DFT results

* GeSi:Ga (25% Si, N_Ga = 10^19.45 cm⁻³, T_growth = 900 °C): VASP (PBEsol with hybrid band edges) (remark: in holes, at the solubility limit) log10 of the doping limit per cm³ 20.50
* LiLuO2 (P21/m): HSE06 calculated least direct gap 5.59 eV, density 6.95 g/cm³